First-principles data

* alpha-FeP4 (P21/c): r²SCAN unit cell volume (Z = 6) 431.1 Å³
* monoclinic Mg2Hg2ZnCd3S8 (Pm): r²SCAN unit cell volume 385.2 Å³, number of atoms in the cell 16
* cubic La4As3 (I-43d): r2SCAN+rVV10 unit cell volume 773.6 Å³, number of atoms in the cell 28
* trigonal Nb3W2S10 (P-3m1): r²SCAN unit cell volume 297.8 Å³, number of formula units Z 1
* AlSiSe3 (P-31m): r2SCAN+rVV10 unit cell volume (10 atoms) 228.0 Å³
* monoclinic Zr3GeSn2 (Cm): LAK unit cell volume (12 atoms) 273.7 Å³
* monoclinic Sc6Hf4C8Bi (P21/m): r²SCAN unit cell volume 582.5 Å³, number of formula units Z 2
* orthorhombic CrW3C2N2 (Fmm2): SevenNet-0 (machine-learned potential) unit cell volume (Z = 4) 323.0 Å³, volume per atom 10.10 Å³
* orthorhombic Pd3Cu2Au3 (Amm2): GGA-PBEsol unit cell volume 235.7 Å³, number of atoms in the cell 16, volume per atom 14.73 Å³
* orthorhombic WTiSe4 (Pmma): rev-vdW-DF2 unit cell volume 260.0 Å³, number of atoms in the cell 12, volume per atom 21.67 Å³
* bcc Fe (Im-3m): LDA unit cell volume 20.81 Å³, number of atoms in the cell 2, volume per atom 10.40 Å³
* pyrite-type SiAs2: r2SCAN+D3 unit cell volume (12 atoms) 217.6 Å³
* hexagonal WSnTe4 (P-6m2): rev-vdW-DF2 unit cell volume (Z = 1) 169.1 Å³, volume per atom 28.18 Å³
* monoclinic Mo2PtNiSi4 (Pm): GGA-PBEsol unit cell volume (8 atoms) 111.6 Å³
* orthorhombic ScInGe (Cmcm): PET-OMat-S (machine-learned potential) unit cell volume 252.7 Å³, number of formula units Z 4, volume per atom 21.06 Å³
* orthorhombic Sr2Hg (Pnma): r²SCAN unit cell volume (12 atoms) 460.3 Å³